| Crystal | Space group | Method | Result |
|---|---|---|---|
| NaSb | P21/c | HSE | volume of the unit cell 477.0 Å³; number of formula units Z 8 |
| NiMnSi$_{4}$ | P4/mmm | optB86b-vdW | volume of the unit cell 77.98 Å³; number of formula units Z 1 |
| Y$_{4}$SbS$_{3}$ | Cmmm | MACE-MPA-0 (machine-learned potential) | volume of the unit cell (16 atoms) 373.9 Å³ |
| IrCo7Si4 | Pmm2 | PET-OMat-S (machine-learned potential) | volume of the unit cell (Z = 1) 135.2 Å³; volume per atom 11.26 Å³ |
| hcp Sc | P6$_{3}$/mmc | SevenNet-0 (machine-learned potential) | volume of the unit cell 49.27 Å³; number of atoms in the cell 2; volume per atom 24.64 Å³ |
| SnPdRhLi | F-43m | r²SCAN | volume of the unit cell 239.5 Å³; number of atoms in the cell 16; volume per atom 14.97 Å³ |
| HgNi5Br12 | C2/m | r²SCAN+U+rVV10 | volume of the unit cell 885.6 Å³; number of formula units Z 2 |
| Ni$_{20}$V$_{3}$B$_{6}$ | Fm-3m | r²SCAN | volume of the unit cell 1112 Å³; number of formula units Z 4 |
| Ti3W(PO4)6 | R3 | r²SCAN | volume of the unit cell (hexagonal axes, Z = 3) 1377 Å³ |
| In$_{4}$NAs$_{3}$ | P3m1 | GFN1-xTB (tight binding) | volume of the unit cell 198.1 Å³; number of formula units Z 1 |
| C10H10AuN2S8 | P-1 | rVV10 | volume of the unit cell (Z = 2) 817.4 Å³ |
| In$_{6}$AuAg$_{2}$Ni$_{3}$Pd$_{3}$ | R3 | PET-OMat-S (machine-learned potential) | volume of the unit cell (hexagonal axes, Z = 3) 840.8 Å³; volume per atom 18.68 Å³ |
| NaFe(SO4)F·2H2O | P21/m | r²SCAN+U | volume of the unit cell (Z = 2) 280.3 Å³; volume per atom 10.01 Å³ |
| K2LiLuSb2 | Ibam | r²SCAN+rVV10 | volume of the unit cell 800.2 Å³; number of atoms in the cell 24; volume per atom 33.34 Å³ |
| LaBi4Fe5O15 | P1 | r²SCAN+U | volume of the unit cell (Z = 2) 621.5 Å³ |
| LuHfInN | P63mc | GGA-PBEsol | volume of the unit cell 140.0 Å³; number of atoms in the cell 8; volume per atom 17.50 Å³ |